BeF2 (space group C2/c) | r²SCAN0 | cell volume: 388.1 Å³ | number of atoms in the cell: 36
sodium nickel fluoride (space group R3c) | r²SCAN+U | cell volume (hexagonal axes, 30 atoms): 348.3 Å³
Lu2ZnGe2 (space group Immm) | HSE12s+SOC | cell volume: 203.3 Å³ | number of formula units Z: 2
ordered Mg<sub>0.2</sub>Hg<sub>0.4</sub>Zn<sub>0.4</sub>Se (space group R3m) | DFT (r2SCAN) | cell volume (hexagonal axes): 782.3 Å³ | number of atoms in the cell: 30
AuAg<sub>8</sub>Pd<sub>2</sub> (space group C2/m) | DFT (r2SCAN) | cell volume: 369.6 Å³ | number of formula units Z: 2
SnIrFeMn (space group Pmmm) | DFT (r2SCAN) | cell volume (4 atoms): 60.41 Å³
ZnAu<sub>2</sub>Ba (space group Pnma) | DFT (r2SCAN) | cell volume (Z = 4): 380.0 Å³ | volume per atom: 23.75 Å³
NiCoRuGe<sub>6</sub> (space group C2/c) | MACE-MPA-0 (machine-learned potential) | cell volume (Z = 4): 579.0 Å³ | volume per atom: 16.08 Å³
Ga<sub>2</sub>Ag<sub>2</sub>CaSr (space group P-3m1) | DFT (PBEsol) | cell volume: 138.4 Å³ | number of formula units Z: 1
VScP<sub>2</sub>O<sub>8</sub> (space group C2/m) | DFT (r2SCAN) | cell volume (Z = 2): 269.6 Å³
Mg<sub>3</sub>SSe<sub>2</sub> (space group Cc) | DFT (PBEsol) | cell volume (24 atoms): 597.0 Å³
C<sub>10</sub>H<sub>8</sub>N<sub>6</sub> (space group P2<sub>1</sub>) | r²SCAN+D3(BJ) | cell volume (48 atoms): 490.5 Å³
zincospiroffite (Zn<sub>2</sub>Te<sub>3</sub>O<sub>8</sub>) | r²SCAN+rVV10 | cell volume: 748.3 Å³ | number of formula units Z: 4
gallium niobate (space group F-43m) | MACE-MPA-0 (machine-learned potential) | cell volume: 624.7 Å³ | number of formula units Z: 4
ordered MnSb<sub>0.5</sub>As<sub>0.5</sub> (space group P-6m2) | RPBE | cell volume: 76.58 Å³ | number of atoms in the cell: 4
H2SO3 (space group P1) | rev-vdW-DF2 | cell volume (12 atoms): 130.3 Å³ | volume per atom: 10.85 Å³